{"compound": "TaZr4Hf3N8", "space_group": "R-3m", "method": "r²SCAN", "imaginary dielectric function ε_2 (interband only) at 0.5 eV": 93, "imaginary dielectric function ε_2 (interband only) at 0.75 eV": 25, "imaginary dielectric function ε_2 (interband only) at 1 eV": 10, "imaginary dielectric function ε_2 (interband only) at 1.25 eV": 5.2, "imaginary dielectric function ε_2 (interband only) at 1.5 eV": 3.1, "imaginary dielectric function ε_2 (interband only) at 2 eV": 1.9}
{"compound": "ordered Sn0.75Ge0.25O2", "space_group": "Pmmm", "system": "-0.5% isotropic strain within the (010) plane", "method": "mBJ", "reciprocal of the direction-averaged inverse hole effective mass [m_e]": 1.986}
{"compound": "K6Si2O7", "space_group": "P21/c", "system": "B_{Si}", "method": "r2SCAN with HSE06 band edges", "zero-phonon line for electron capture in charge state 0 [eV]": 2.71, "E_rel (e⁻ capture at q = 0) [eV]": 1.64, "average vibrational quantum for electron capture by a centre of charge 0 [meV]": 60, "lower bound on the electron–phonon coupling strength (Huang–Rhys S) for electron capture at defect charge 0": 27.3}
{"compound": "Mn2SrTlBr8", "space_group": "P-3", "method": "HSE", "maximum absolute site-projected moment within Mn spheres [μB]": 4.28}
{"compound": "beta-gallia", "space_group": "C2/m", "system": "nearest-neighbor F_{O}–Ti_{Ga} pair", "method": "HSE", "pairing energy (energy released on pairing) for Fermi level at the host's own trapped hole's level [eV]": -0.61, "pairing energy (energy released on pairing) for E_F at midgap [eV]": -0.61, "pairing energy (energy released on pairing) for E_F at the CBM [eV]": 0.05, "pairing energy (energy released on pairing) for neutral defects [eV]": 0.05}
{"compound": "RuNaCl5", "space_group": "C2/c", "method": "HSE", "calculated E_gap [eV]": 1.57}
{"compound": "alpha-quartz silicon dioxide", "system": "nearest-neighbor C_{Si}–F_{i} pair", "method": "PBE0", "remark": "C_Si–F_i(+1) can rearrange into a lower defect; C_Si–F_i(0) can rearrange into a lower defect; C_Si–F_i can rearrange into a lower defect", "(+/0) CTL above the VBM [eV]": 2.10}
{"compound": "Cs2NaYCl6", "space_group": "Fm-3m", "system": "holes", "method": "r2SCAN + SOC", "thermopower S with 1e+18 carriers/cm³ at 600 K [μV K⁻¹]": 794, "thermopower S with 1e+19 carriers/cm³ at 600 K [μV K⁻¹]": 595, "thermopower S with 1e+20 carriers/cm³ at 600 K [μV K⁻¹]": 397, "thermopower S with 1e+21 carriers/cm³ at 600 K [μV K⁻¹]": 198}
{"compound": "AgMg2N", "space_group": "Cmcm", "method": "r²SCAN", "plasma frequency [eV]": 4.42, "root mean square (RMS) electron velocity on the Fermi surface [×10⁵ m/s]": 7.53, "bulk resistivity × electron mean free path [×10⁻¹⁶ Ω m²]": 20.9, "plasma frequency along the direction where it is lowest [eV]": 1.34, "plasma frequency along the direction where it is highest [eV]": 6.16, "resistivity–mean free path product along the best axis [×10⁻¹⁶ Ω m²]": 11.5}
{"compound": "amorphous Si61Ti18P14Zr7 oxide", "method": "r2SCAN+rVV10", "remark": "a learned potential made the glass", "harmonic specific heat at 100 K [J/g·K]": 0.255, "harmonic specific heat at 150 K [J/g·K]": 0.394, "harmonic specific heat at 200 K [J/g·K]": 0.509, "harmonic specific heat at 250 K [J/g·K]": 0.604, "harmonic specific heat at 300 K [J/g·K]": 0.683, "harmonic specific heat at 400 K [J/g·K]": 0.800}
{"compound": "ordered MgSe0.6Te0.4", "space_group": "Imm2", "method": "GGA-PBEsol", "mean atomic volume [A^3/atom]": 28.8}
{"compound": "rock-salt ZnO", "space_group": "Fm-3m", "system": "holes", "method": "r2SCAN + SOC", "peak τ-scaled power factor σS²/τ at 300 K [×10¹⁰ W/(m K² s)]": 120, "peak τ-scaled power factor σS²/τ at 600 K [×10¹⁰ W/(m K² s)]": 210, "peak τ-scaled power factor σS²/τ at 900 K [×10¹⁰ W/(m K² s)]": 260}